First-principles data

* hexagonal lanthanum gallium aluminum germanide (La2GaAl2Ge) [P-6m2, No. 187], +1% biaxial strain in the (0001) plane, other dimensions held: SevenNet-0 (machine-learned potential) lowest optical phonon at the zone centre (negative if imaginary) 50.11 cm⁻¹
* trigonal MgYAu2Cd2 intermetallic [P-3m1, No. 164], +1% biaxial strain in the (0001) plane: PBEsol lowest optical phonon at the zone centre (negative if imaginary) 50.59 cm⁻¹